r²SCAN run on PdSb2O6 in P-31m finished: volume = 12 Å³/atom
r²SCAN run on (111) In5Y3 surface in Cmcm (remark: on (111), next to In and Y) finished: H2 dissociated-state energy with the fragments next to each other (r2SCAN meta-GGA) = -0.62 eV
r²SCAN run on Sn4HfSc in Amm2 finished: average interband ε₂ between 800 and 2500 nm = 45
r²SCAN run on Hf5Ge4 in P63/mcm finished: bare conduction-electron plasma energy E_p = 3.36 eV, lowest unscreened intraband plasma energy over electric-field directions = 2.63 eV, first (lowest) plasmon energy = 18.57 eV, total solar absorptance of an opaque surface = 47 %, luminous transmittance T_lum for a 10 nm thin film = 22 %, energy width ΔE of the hyperbolic window = 0.00 eV
HSE06 run on SiP2O7 in P63/m finished: electronic part of the relative permittivity (ε_el) = 2.47, refractive index = 1.57, n_max − n_min = 0.001, optical reflectivity at photon energies below E_g = 0.050, electronic polarizability volume = 9.12 Å³ per formula unit
r2SCAN+rVV10 with HSE06 band edges run on TiGeTe6 in C2/m, As on Te's site, site 4i at 0.35 0 0.98 finished: (−1/0) defect level above the top of the valence band = 0.01 eV, (−1/0) defect level below the bottom of the conduction band = 0.55 eV
HSE06 run on Cs2AgZnS5C5N5 in Pmn21 finished: calculated E_g = 4.2 eV
BEEF-vdW run on RuLu2P in Amm2, on the lattice of La2RuP finished: DOS within ~0.2 eV of E_F = 0.635 states/eV per atom, mean Fermi speed = 3.086 10⁵ m/s
r²SCAN run on Ni3Ca in R-3m, neutral nickel monovacancy, site 6c at 0 0 0.33, Ni-rich finished: energy of formation with atoms fixed at their unrelaxed positions = 1.12 eV, ΔM_tot = -0.3 Bohr magnetons
r2SCAN+rVV10 run on C5HN9O4 in P21/c finished: energy above the convex hull = 683 meV atom⁻¹, E_coh = 4.84 eV atom⁻¹, density ρ = 1.90 g/cc
r2SCAN+rVV10 run on Pt2K3RbAs2 in Pm finished: total m_s (with SOC) = 0.90 μB per formula unit
LDA run on tetragonal YOF in P4/nmm, +3% shear strain between [110] and [001] finished: energy relative to the unstrained structure = 1.566 meV atom⁻¹, shearing stress = 1.313 GPa
r2SCAN+rVV10 run on C9H13CuIN9S3 in P-1 finished: elastic stiffness C44 = 7.9 GPa, elastic stiffness C55 = 4.8 GPa, elastic stiffness C66 = 7.6 GPa, elastic stiffness C14 = -0.8 GPa, elastic stiffness C15 = -0.2 GPa, elastic stiffness C16 = -1.4 GPa
PBE0 run on InGaZnO4 in P2/m, Li on Zn's site next to a vacancy of Ga, an ordered alloy (remark: the host may rearrange around Li_Zn–v_Ga(-1); Li_Zn–v_Ga(-3) can rearrange into a lower defect; Li_Zn–v_Ga can rearrange into a lower defect) finished: (−3/−1) defect level above the top of the valence band = 2.45 eV
r2SCAN with HSE06 band edges run on Bi2P4O13 in C2/c, Mg on Bi's site (remark: further charges may be stable) finished: (−1/0) defect level above the top of the valence band = 1.40 eV, (−1/0) defect level below the bottom of the conduction band = 4.94 eV
r²SCAN run on NbRhZn2 in F-43m finished: average QTAIM charge of Nb = 1.11 e, average QTAIM charge of Rh = -1.18 e, average QTAIM charge of Zn = 0.03 e